Compound  Space group  Theory  Result
Ag2Li3Cl4Br  R3m  MACE-MPA-0 (machine-learned potential)  unit cell volume (hexagonal axes) 747.1 Å³; number of atoms in the cell 30
Al$_{5}$Ga$_{3}$O$_{12}$  P1  SCAN+rVV10  conventional cell volume (20 atoms) 172.5 Å³; volume per atom 8.625 Å³
AgIn  P-6m2  DFT (PBE)  unit cell volume 42.87 Å³; number of formula units Z 1; volume per atom 21.43 Å³
thortveitite-type Ca2As2O7  C2/m  DFT (PBEsol)  volume of the unit cell (22 atoms) 315.2 Å³
epsilon-TiO  -  MACE-MPA-0 (machine-learned potential)  cell volume V 61.82 Å³; number of atoms in the cell 6; volume per atom 10.30 Å³
BaYCuSe$_{3}$  Cmcm  DFT (PBEsol)  cell volume V (24 atoms) 594.6 Å³
PbMnO$_{3}$  P2/c  r2SCAN+rVV10  unit cell volume (20 atoms) 280.8 Å³; volume per atom 14.04 Å³
CoAsS  Pmn2$_{1}$  SevenNet-l3i5 (machine-learned potential)  cell volume (Z = 2) 89.40 Å³
Ba$_{4}$As  Pm-3m  DFT-LDA  cell volume 255.1 Å³; number of atoms in the cell 5
Rh$_{2}$PdSn  I4/mmm  r2SCAN meta-GGA  cell volume V 123.8 Å³; number of atoms in the cell 8
WPt$_{4}$  I4/m  LAK  conventional cell volume 158.1 Å³; number of atoms in the cell 10
Ba$_{3}$Pd$_{8}$  R3m  r2SCAN meta-GGA  conventional cell volume (hexagonal axes, Z = 3) 717.8 Å³; volume per atom 21.75 Å³
CsPbI$_{2}$Br  Pnma  vdW-DF3-opt2  unit cell volume 883.4 Å³; number of formula units Z 4; volume per atom 44.17 Å³
Ni$_{3}$Pd$_{3}$Sn$_{2}$  Pmm2  PET-OMat-S (machine-learned potential)  cell volume V 118.7 Å³; number of formula units Z 1
NaBiTe$_{2}$  P3m1  PET-MAD-S 1.6+D3(BJ) (machine-learned potential)  conventional cell volume 160.3 Å³; number of atoms in the cell 4; volume per atom 40.07 Å³
Cd6InSb  I4/mmm  r2SCAN meta-GGA  volume of the unit cell (16 atoms) 385.9 Å³